## orthorhombic MnPd₃Cu₄ in No. 71
r2SCAN meta-GGA results
elastic constant (C44): 80.5 GPa
elastic constant (C55): 84.3 GPa
elastic constant (C66): 80.9 GPa

## BaCaPuO6 in P-31c
r2SCAN shifted to the HSE06 gap + SOC results
refractive index at long wavelengths: 2.04
electronic permittivity: 4.18
refractive index at 589 nm: 2.32
birefringence at long wavelengths: 0.068
birefringence at 589 nm: 0.046
onset of direct absorption at 1 per μm: 2.15 eV

## triclinic C₁₂H₁₅N₃O in No. 2
r2SCAN+rVV10 results
hole mass (at 12° from the normal to the ac plane): 2.3 m_e
hole mass (at 10° from a): 4.5 m_e

## Sr2LuRuO6 in P21/c
r2SCAN meta-GGA results
elastic constant (C11): 248 GPa
elastic constant (C12): 128 GPa
elastic constant (C13): 99.5 GPa
elastic constant (C22): 249 GPa
elastic constant (C23): 81.5 GPa
elastic constant (C33): 291 GPa